With LDA (VWN), we obtain for Co2Pt4AuPd (space group P4mm, #99) (remark: another spin order may be lower) a total magnetic moment of 4.99 μB per formula unit.
With r2SCAN, we obtain for NaTi2N3 (space group Cmc21) a total magnetic moment of 0.00 μB per formula unit.
With PBEsol, we obtain for Ti5Fe4Ir (space group P4/mmm, #123) a total magnetic moment of 0.58 μB per formula unit.
Calculations on Fe5CoGa2 (space group Pbam, #55) with LDA (VWN) yield a total magnetic moment of 13.05 μB per formula unit.
With WC, we obtain for VFeCoAu (space group Pmmm) (remark: doubtful; another spin order may be lower) a total magnetic moment of 0.95 μB per formula unit.
Calculations on SrY2SnTe2 (space group P-3m1) with r2SCAN yield a total magnetic moment of 0.00 μB per formula unit.
With PBE+U, we obtain for NaMnVO4 (space group Cc, #9) a total magnetic moment of 0.00 μB per formula unit.
Calculations on Ca3Pd2Ga9 (space group Immm, #71) with r2SCAN yield a total magnetic moment of 0.00 μB per formula unit.
With r2SCAN, we obtain for BaCu2O2 (space group Fmmm, #69) a total magnetic moment of 0.00 μB per formula unit.
Calculations on NaCuMnS2 (space group P3m1) with PBE yield a total magnetic moment of 0.00 μB per formula unit.
With HSE06, we obtain for Ag2MnTeO6 (space group R3, #146) a total magnetic moment of 3.0 μB per formula unit.
Calculations on SrZn2P2 (space group P-3m1, #164) with LAK yield a total magnetic moment of 0.00 μB per formula unit.
With r2SCAN, we obtain for Na2Ta4O11 (space group R-3c) a total magnetic moment of 0.00 μB per formula unit.
Calculations on NbS2BrCl (space group P-1, #2) with r2SCAN+rVV10 yield a total magnetic moment of 0.00 μB per formula unit.
Calculations on rock-salt CdS (space group Fm-3m) with r2SCAN+rVV10 yield a total magnetic moment of 0.00 μB per formula unit.
With r2SCAN, we obtain for Ba2Ag2Te3 (space group R-3m, #166) a total magnetic moment of 0.00 μB per formula unit.
With PBEsol, we obtain for ZrRu2N3 (space group P4/mmm) a total magnetic moment of 0.47 μB per formula unit.
Calculations on CsNbTeO6 (space group Ima2, #46) with HSE06 yield a total magnetic moment of 0.00 μB per formula unit.
With r2SCAN, we obtain for CsTi4AsO2Te2 (space group P4/mmm, #123) (remark: the magnetic order is undecided) a total magnetic moment of 0.00 μB per formula unit.
Calculations on LiMn3AlO8 (space group R-3m, #166) with HSE06 yield a total magnetic moment of 0.00 μB per formula unit.
Calculations on TaS2Br2 (space group P-1) with r2SCAN+rVV10 yield a total magnetic moment of 0.00 μB per formula unit.
With r2SCAN, we obtain for Y2Co15Al2 (space group R-3m, #166) a total magnetic moment of 23.42 μB per formula unit.
Calculations on TiCoCu (space group I4mm, #107) with PBEsol yield a total magnetic moment of 0.30 μB per formula unit.
Calculations on C49 zirconium disilicide with r2SCAN yield a total magnetic moment of 0.00 μB per formula unit.
Calculations on Na2S (sodium sulfide) (space group R3m, #160) with r2SCAN+rVV10 yield a total magnetic moment of 0.00 μB per formula unit.
With r2SCAN, we obtain for CsPt5Ga8 (space group P-3m1, #164) a total magnetic moment of 0.00 μB per formula unit.
With HSE06, we obtain for AgCuZnSiTe4 (space group Pc, #7) a total magnetic moment of 0.00 μB per formula unit.
Calculations on LiGaTeCl2 (space group Pmn2_1, #31) with r2SCAN+rVV10 yield a total magnetic moment of 0.00 μB per formula unit.
With r2SCAN, we obtain for MnNi4Zn3 (space group P4/mmm) a total magnetic moment of 4.93 μB per formula unit.
Calculations on BaInAs (space group P4/nmm, #129) with r2SCAN yield a total magnetic moment of 0.00 μB per formula unit.
With r2SCAN+U+rVV10, we obtain for FeAu3Cl6 (space group P312) a total magnetic moment of 0.00 μB per formula unit.
With PBEsol+SOC, we obtain for V2Co3Al (space group P4/mmm, #123) (remark: another spin order may be lower) a total magnetic moment of 3.90 μB per formula unit.